DFT results

crystal & symmetry & theory & result \\
\hline
HfZr$_2$IrAu$_2$In$_3$ & Amm2 & r2SCAN & average volume of hafnium atoms by Bader partitioning 15.3 Å^3; average volume of zirconium atoms by Bader partitioning 15.4 Å^3; average volume of iridium atoms by Bader partitioning 24.1 Å^3; average volume of gold atoms by Bader partitioning 27.3 Å^3; average volume of indium atoms by Bader partitioning 18.8 Å^3 \\
NiSnSb & Pmn2$_1$ & r2SCAN & average volume of nickel atoms by Bader partitioning 14.8 Å^3; average volume of tin atoms by Bader partitioning 22.8 Å^3; average volume of antimony atoms by Bader partitioning 24.9 Å^3 \\
Y$_2$FePtC & P4/mmm & r2SCAN & average volume of yttrium atoms by Bader partitioning 14.5 Å^3; average volume of iron atoms by Bader partitioning 15.5 Å^3; average volume of platinum atoms by Bader partitioning 31.4 Å^3; average volume of carbon atoms by Bader partitioning 13.8 Å^3 \\
Ac$_2$HgPuO$_8$ & P2/m & r2SCAN & average volume of mercury atoms by Bader partitioning 23.8 Å^3; average volume of actinium atoms by Bader partitioning 22.3 Å^3; average volume of plutonium atoms by Bader partitioning 12.6 Å^3; average volume of oxygen atoms by Bader partitioning 14.6 Å^3 \\
ScTiCu$_4$ZnGa & P4/mmm & r2SCAN & average volume of scandium atoms by Bader partitioning 10.3 Å^3; average volume of titanium atoms by Bader partitioning 10.1 Å^3; average volume of copper atoms by Bader partitioning 14.9 Å^3; average volume of zinc atoms by Bader partitioning 13.4 Å^3; average volume of gallium atoms by Bader partitioning 16.4 Å^3 \\
ScFe$_2$GeC & Cmcm & r2SCAN & average volume of scandium atoms by Bader partitioning 10.3 Å^3; average volume of iron atoms by Bader partitioning 12.1 Å^3; average volume of germanium atoms by Bader partitioning 17.3 Å^3; average volume of carbon atoms by Bader partitioning 13.5 Å^3 \\
RbNa$_3$(NO$_3$)$_4$ & R32 & r2SCAN & average volume of rubidium atoms by Bader partitioning 24.5 Å^3; average volume of sodium atoms by Bader partitioning 8.6 Å^3; average volume of nitrogen atoms by Bader partitioning 6.0 Å^3; average volume of oxygen atoms by Bader partitioning 16.9 Å^3 \\
Hf$_2$MnRu & P4/mmm & r2SCAN & average volume of hafnium atoms by Bader partitioning 14.5 Å^3; average volume of manganese atoms by Bader partitioning 18.0 Å^3; average volume of ruthenium atoms by Bader partitioning 21.3 Å^3 \\
Zr2Co3Ni4 & Fmmm & r2SCAN & average volume of zirconium atoms by Bader partitioning 12.8 Å^3; average volume of cobalt atoms by Bader partitioning 12.2 Å^3; average volume of nickel atoms by Bader partitioning 13.3 Å^3 \\
monoclinic SmK$_3$As$_2$S$_8$ & C2/c & r²SCAN+rVV10 & average volume of potassium atoms by Bader partitioning 21.6 Å^3; average volume of samarium atoms by Bader partitioning 17.6 Å^3; average volume of arsenic atoms by Bader partitioning 13.9 Å^3; average volume of sulfur atoms by Bader partitioning 32.6 Å^3 \\
FeRuRhGe & F$\bar{4}$3m & r2SCAN & average volume of iron atoms by Bader partitioning 9.8 Å^3; average volume of ruthenium atoms by Bader partitioning 15.7 Å^3; average volume of rhodium atoms by Bader partitioning 15.6 Å^3; average volume of germanium atoms by Bader partitioning 12.5 Å^3 \\
Ti$_4$GeC$_3$ MAX phase & - & r2SCAN & average volume of titanium atoms by Bader partitioning 8.5 Å^3; average volume of germanium atoms by Bader partitioning 21.6 Å^3; average volume of carbon atoms by Bader partitioning 12.8 Å^3 \\
Ag$_4$Br$_3$Cl$_2$ & C2/c & r²SCAN+rVV10 & average volume of silver atoms by Bader partitioning 18.6 Å^3; average volume of bromine atoms by Bader partitioning 28.7 Å^3; average volume of chlorine atoms by Bader partitioning 26.8 Å^3 \\
V$_2$Rh$_9$Pt & P4/mmm & r2SCAN & average volume of vanadium atoms by Bader partitioning 9.0 Å^3; average volume of rhodium atoms by Bader partitioning 14.4 Å^3; average volume of platinum atoms by Bader partitioning 16.0 Å^3 \\
(SBr$_3$)(AsF$_6$) & P2$_1$/c & r²SCAN+rVV10 & average volume of arsenic atoms by Bader partitioning 5.0 Å^3; average volume of sulfur atoms by Bader partitioning 17.1 Å^3; average volume of bromine atoms by Bader partitioning 32.4 Å^3; average volume of fluorine atoms by Bader partitioning 14.9 Å^3 \\
Na$_2$Zn$_3$(SeO$_3$)$_4$ & C2/c & r2SCAN & average volume of sodium atoms by Bader partitioning 8.9 Å^3; average volume of zinc atoms by Bader partitioning 10.3 Å^3; average volume of selenium atoms by Bader partitioning 15.7 Å^3; average volume of oxygen atoms by Bader partitioning 15.6 Å^3 \\